Calculated properties

PtNiSr3O6 (No. 167) was studied in r2SCAN+U, where its mean linear thermal expansion at 300 K equals 12.5 ppm/K, its mean linear thermal expansion from 300 to 1000 K equals 13.7 ppm/K, its fully quasi harmonic thermal expansion at 300 K equals 13.3 ppm/K, its mean Gruneisen parameter at 300 K equals 1.74, its thermal pressure at 300 K equals 4.4 MPa/K and its zero point swelling equals 0.75 % of volume.